Computed values

| Formula | Space group | Theory | Result |
|---|---|---|---|
| tetragonal CrNb4Si3 | I4/mcm | r²SCAN | percentage of the positive CTE contribution offset by negative-Grüneisen modes at room temperature (r2SCAN) 0.00 %; direction-averaged CLTE at room temperature (full QHA with r2SCAN) 7.1 ppm/K; thermal mismatch stress per kelvin on silicon (r2SCAN thermal expansion) 1.61 MPa/K |
| orthorhombic Sc2Si | Pnma | r²SCAN | percentage of the positive CTE contribution offset by negative-Grüneisen modes at room temperature (r2SCAN) 0.00 %; direction-averaged CLTE at room temperature (full QHA with r2SCAN) 10.4 ppm/K; mean linear CTE mismatch with 21 × 10⁻⁶/K at room temperature (r2SCAN) 11.0 ppm/K |
| InTi3C2 MAX phase | - | r²SCAN | percentage of the positive CTE contribution offset by negative-Grüneisen modes at room temperature (r2SCAN) 0.00 %; direction-averaged CLTE at room temperature (full QHA with r2SCAN) 7.2 ppm/K |
| rock-salt NaCl | Fm-3m | r2SCAN+rVV10 | percentage of the positive CTE contribution offset by negative-Grüneisen modes at room temperature (r2SCAN) 0.00 % |